Calculated properties

1. SrPbGeO₄ in P2₁2₁2₁: DFT (r2SCAN) rms displacement of Sr along the a axis at 298 K 0.088 Å, root-mean-square displacement of strontium atoms along b at 298 K 0.082 Å, square root of the c-axis mean-square displacement (MSD) of Sr at 298 K 0.090 Å, rms displacement of Pb along the a axis at 298 K 0.100 Å, root-mean-square displacement of lead atoms along b at 298 K 0.097 Å, square root of the c-axis mean-square displacement (MSD) of Pb at 298 K 0.101 Å
2. Ti2Ta2Mo3 in C2/m: DFT (r2SCAN) N(EF) 1.05 per eV per atom
3. ZrSiTe/ML antimonene: r²SCAN+rVV10 work of adhesion W_adh for rigid separation 0.259 J/m^2, sheet-to-surface distance 3.58 Å, contact work function 4.89 eV, E_vac(with sheet) − E_vac(without sheet) -0.0280 eV
4. Sn₃O₄ in C2/m: r²SCAN+rVV10 volume 16.1 A^3/atom
5. CrGeMoO6 in P42nm: r²SCAN+U shifted to the HSE06 gap theoretical absorption onset relative to the band gap 0.18 eV, photon energy hν at the 10 per micron onset of direct absorption 3.08 eV, direct contribution to the absorption coefficient at 589 nm 0.00 per μm, η_max of an ideal 0.5 μm thick solar cell (direct transitions only) 13.3 %
6. ZnInGaGeN₄ in Pm: HISS+SOC theoretical minimum direct band gap 2.129 eV
7. La₄ZnTe₃ in Cmmm: rev-vdW-DF2 formation enthalpy -1.25 eV/atom
8. PtGeSeS₂ in C2/m: r²SCAN+rVV10 valence-band hole effective mass at an angle of 14° to the reciprocal axis a* 0.63 mₑ, hole effective mass along [010] 0.99 mₑ, valence-band hole effective mass at an angle of 14° to c 1.3 mₑ
9. phenacite-type Ge₃N₄, (101̄0) facet, Ge-terminated, with N beneath, from the bulk band edges: hybrid DFT (HSE06) surface ionization potential (IP) 6.53 eV
10. Zr₂Cr₂Si₂C in C2/m: DFT (r2SCAN) plasma frequency 2.42 eV, rms band velocity at the Fermi level 2.83 ×10⁵ m/s, ρ0λ product 25.6 ×10⁻¹⁶ Ω m², min. plasma freq. 2.01 eV, Drude plasma energy (maximum over directions) 2.87 eV, resistivity scaling figure of merit ρλ for the best axis 19.2 ×10⁻¹⁶ Ω m²
11. AlSn₄ in P2/c: DFT (r2SCAN) mean atoms-in-molecules (AIM) charge on Al 0.69 e, mean atoms-in-molecules (AIM) charge on Sn -0.17 e
12. HfPdAs in P6̄2m: PBEsol+SOC highest phonon energy ħω_max 31 meV
13. KBeH₃ in P6₃/mmc, temperature: 300: Boltzmann equation in r²SCAN average κL at 300 K (BTE, r2SCAN) 9.79 W/(m·K), lowest directional κL at 300 K (r2SCAN) 6.60 W/(m·K), lattice thermal conductivity anisotropy κ_max/κ_min at 300 K (r2SCAN) 2.4, average frequency-normalised phonon broadening at 300 K at the r2SCAN level 6.0 %, r2SCAN BTE coherent share of κ_lat at 300 K 3.00 %
14. ZnPt₃O₆ in Cmmm, F-for-O substitution (F_O), on the 4j site with fractional coordinates 0, 0.15, 0.5: r²SCAN with HSE06 band edges (remark: further charges may be stable) photoluminescence linewidth at 300 K for recombination of a conduction-band electron with the defect in charge state +1 0.30 eV
15. glassy 73.4SiO₂–14.6B₂O₃–12P₂O₅ (mol%): r²SCAN+rVV10 (remark: a learned potential made the glass) speed of sound (longitudinal) 4.96 km s⁻¹, transverse sound velocity 2.93 km s⁻¹
16. Ag2GeSe2S in Cmc21: r²SCAN and r²SCAN+rVV10 (remark: signs depend on the cell's orientation) electronic contribution to the electro-optic coefficient r33 -4.60 pm/V, electronic contribution to the electro-optic coefficient r51 3.32 pm/V, electronic contribution to the electro-optic coefficient r23 3.83 pm/V, electronic contribution to the electro-optic coefficient r13 3.69 pm/V, electronic contribution to the electro-optic coefficient r42 3.45 pm/V